First-principles data

| Crystal | Symmetry | Method | Result |
|---|---|---|---|
| LaCuOSe | P4/nmm | vdW-DF-cx | conventional cell volume 140.3 Å³; number of formula units Z 2; volume per atom 17.54 Å³ |
| HfNbMn4 | R3m | r²SCAN | conventional cell volume (hexagonal axes, 18 atoms) 275.9 Å³ |
| WMo | Cmme | optPBE-vdW | conventional cell volume 128.8 Å³; number of formula units Z 4 |
| Ba2Mg14Pt3 | R-3m | r²SCAN | conventional cell volume (hexagonal axes) 1290 Å³; number of atoms in the cell 57 |
| K2Pa2USe6 | C2/m | r²SCAN+rVV10 | conventional cell volume (Z = 2) 709.3 Å³ |
| CuWS4 | P2/c | r²SCAN | conventional cell volume 221.1 Å³; number of atoms in the cell 12 |
| BaCoAuP | P4/nmm | SevenNet-l3i5 (machine-learned potential) | conventional cell volume (8 atoms) 174.2 Å³; volume per atom 21.78 Å³ |
| wurtzite ZnS | P63mc | PBEsol | conventional cell volume (Z = 2) 76.83 Å³; volume per atom 19.21 Å³ |
| Ba2CuO2Se | P4/mmm | r²SCAN+rVV10 | conventional cell volume 118.7 Å³; number of formula units Z 1 |
| SrPbBi4O8 | Cm | MACE-MPA-0+D3(BJ) (machine-learned potential) | conventional cell volume (Z = 2) 510.8 Å³ |
| SnSiO4 | Pmmm | SevenNet-0+D3(BJ) (machine-learned potential) | conventional cell volume 122.2 Å³; number of formula units Z 2 |
| SrCd2InGe | I4mm | PBEsol | conventional cell volume (10 atoms) 245.8 Å³; volume per atom 24.58 Å³ |
| CuInSe2 | R3m | PET-OMat-S (machine-learned potential) | conventional cell volume (hexagonal axes) 303.6 Å³; number of formula units Z 3; volume per atom 25.30 Å³ |
| LaCoSi3 | I4mm | r²SCAN | conventional cell volume 167.2 Å³; number of formula units Z 2; volume per atom 16.72 Å³ |
| rock-salt CaSe | Fm-3m | PBEsol | conventional cell volume (Z = 4) 202.0 Å³ |
| NbIrCuAl | F-43m | TPSS | conventional cell volume (Z = 4) 234.1 Å³ |
| InGa5N6 | Cm | LDA | conventional cell volume (Z = 2) 283.2 Å³ |
| C49 HfSi2 | - | PET-OMat-S (machine-learned potential) | conventional cell volume (Z = 4) 197.1 Å³ |
| LiBC5 | Amm2 | PET-OMAD-S (machine-learned potential) | conventional cell volume 126.6 Å³; number of formula units Z 2 |
| Ti3Ag | P4/mmm | MACE-MPA-0 (machine-learned potential) | conventional cell volume 69.14 Å³; number of atoms in the cell 4 |
| SmZnAsO | R-3m | r²SCAN | conventional cell volume (hexagonal axes, 24 atoms) 436.1 Å³ |
| B5N2PAs2 | Cm | PBEsol | conventional cell volume 197.1 Å³; number of atoms in the cell 20 |
| Cs3RbPd2H4 | Amm2 | PBEsol | conventional cell volume 499.1 Å³; number of formula units Z 2; volume per atom 24.95 Å³ |
| Ti4RuAu | P4/mmm | PBEsol | conventional cell volume 93.85 Å³; number of formula units Z 1 |
| CuTaO3 | R-3 | HSE06 | conventional cell volume (hexagonal axes, Z = 6) 362.7 Å³ |
| NaHf2TaN4 | P63/mmc | r²SCAN | conventional cell volume (Z = 2) 190.4 Å³ |
| LaAu3 | P63/mmc | PET-MAD-S 1.6 (machine-learned potential) | conventional cell volume (Z = 2) 181.0 Å³ |
| ZrGe2SiO8 | C2 | PET-OMat-S (machine-learned potential) | conventional cell volume (Z = 2) 430.4 Å³ |
| ThPt6B3 | P-6m2 | r²SCAN | conventional cell volume (10 atoms) 159.8 Å³ |
| Ru | Im-3m | HSE06 | conventional cell volume 27.35 Å³; number of atoms in the cell 2; volume per atom 13.68 Å³ |
| Nb2CoGa3 | P63/mmc | r²SCAN | conventional cell volume (12 atoms) 174.7 Å³ |
| BaInAlGe2 | P3m1 | r²SCAN-L | conventional cell volume (Z = 1) 133.7 Å³; volume per atom 26.74 Å³ |